{"formula": "ZrSnSe4", "sg": "#164", "xc": "r²SCAN+rVV10", "unit cell volume (Z = 1) [Å³]": 155.9}
{"formula": "Mg3RhPt2", "sg": "#164", "xc": "SevenNet-0 (machine-learned potential)", "unit cell volume (Z = 2) [Å³]": 187.2}
{"formula": "SrGeBr6", "sg": "#225", "xc": "r²SCAN+rVV10+SOC", "unit cell volume (32 atoms) [Å³]": 1314}
{"formula": "Sr4PdAg3", "sg": "R-3m", "xc": "PBEsol", "unit-cell volume (hexagonal axes) [Å³]": 653.3, "number of atoms in the cell": 24}
{"formula": "CdMn3I8", "sg": "#166", "xc": "r²SCAN+U+rVV10", "conventional cell volume (hexagonal axes, 36 atoms) [Å³]": 1243}
{"formula": "NaRh2AgBi2", "sg": "#164", "xc": "r²SCAN+rVV10", "unit cell volume [Å³]": 128.5, "number of atoms in the cell": 6}
{"formula": "InSbSeTe2", "sg": "#44", "xc": "PBE", "unit cell volume (Z = 4) [Å³]": 598.3}
{"formula": "MgGeWO6", "sg": "#102", "xc": "r²SCAN+U", "unit cell volume [Å³]": 186.3, "number of formula units Z": 2}
{"formula": "PbPt2I6", "sg": "I4/mcm", "xc": "r²SCAN+rVV10", "conventional cell volume (Z = 4) [Å³]": 1326}
{"formula": "TaV2Ni6Zn3", "sg": "#65", "xc": "HISS+SOC", "cell volume (Z = 2) [Å³]": 286.3, "volume per atom [Å³]": 11.93}
{"formula": "ZrPtCuIn", "sg": "#131", "xc": "optPBE-vdW", "volume of the conventional unit cell [Å³]": 143.3, "number of atoms in the cell": 8}
{"formula": "SnSi3", "sg": "#187", "xc": "PET-MAD-S 1.6 (machine-learned potential)", "unit cell volume [Å³]": 188.5, "number of atoms in the cell": 8}
{"formula": "Te3Se5", "sg": "#221", "xc": "PBEsol", "volume of the conventional unit cell [Å³]": 201.3, "number of formula units Z": 1}
{"formula": "CaAl2Si2-type BaMg2As2", "sg": "#164", "xc": "r²SCAN+rVV10", "cell volume V [Å³]": 133.4, "number of atoms in the cell": 5}
{"formula": "strontium peroxide", "sg": "#205", "xc": "HSE06", "unit cell volume (Z = 4) [Å³]": 190.4, "volume per atom [Å³]": 15.87}
{"formula": "SnPt2Se6", "sg": "C2/m", "xc": "PBE+D3(BJ)", "unit cell volume [Å³]": 387.7, "number of formula units Z": 2}
{"formula": "CsCl-type YRh", "xc": "PET-OMAD-S (machine-learned potential)", "unit cell volume [Å³]": 38.61, "number of formula units Z": 1}
{"formula": "InCu", "sg": "P63/mmc", "xc": "r²SCAN+SOC", "unit cell volume (4 atoms) [Å³]": 74.36}
{"formula": "Nd3SbO7", "sg": "#63", "xc": "r²SCANh", "unit cell volume (Z = 4) [Å³]": 639.3}
{"formula": "CsAg2PS4", "sg": "#15", "xc": "r²SCAN+rVV10", "unit-cell volume [Å³]": 802.2, "number of formula units Z": 4}
{"formula": "Hf3Co6B3Si2Ge", "sg": "#42", "xc": "PET-MAD-S 1.6 (machine-learned potential)", "unit cell volume [Å³]": 700.7, "number of formula units Z": 4}
{"formula": "Zn2SO", "sg": "#6", "xc": "N12", "unit-cell volume (12 atoms) [Å³]": 181.5}
{"formula": "Ba2ZnV2O8", "sg": "#14", "xc": "AM05", "unit cell volume (52 atoms) [Å³]": 788.8}
{"formula": "cadmium chloride", "sg": "#164", "xc": "HSE06+D3", "unit-cell volume [Å³]": 72.84, "number of atoms in the cell": 3}